ordered Sc0.5In0.5N [R-3m], +5.4% shear, axes [0001] and [1-100] / DFT (PBEsol) / longitudinal sound velocity vl (polycrystalline) 7.184 km/s / vt (polycrystal) 4.083 km/s / Debye temperature from elastic constants 593.5 K
rock-salt SrTe [Fm-3m] / DFT (PBEsol) / longitudinal sound velocity vl (polycrystalline) 3.622 km/s / vt (polycrystal) 2.101 km/s / Debye temperature from elastic constants 209.8 K
rock-salt sodium chloride / PET-OMAD-S (machine-learned potential) / longitudinal sound velocity vl (polycrystalline) 4.558 km/s / vt (polycrystal) 2.642 km/s / Debye temperature from elastic constants 311.1 K [experimental value: longitudinal speed of sound 4780 m/s, transverse speed of sound 2.59 km/s (halite, isotropic polycrystal average), Debye temperature 308 K (calorimetric, from low-temperature specific heat)]
antiperovskite Sr3NSb, under biaxial strain of +1.6% in the (111) plane / DFT (PBEsol) / longitudinal sound velocity vl (polycrystalline) 4.521 km/s / vt (polycrystal) 2.864 km/s / Debye temperature from elastic constants 310.1 K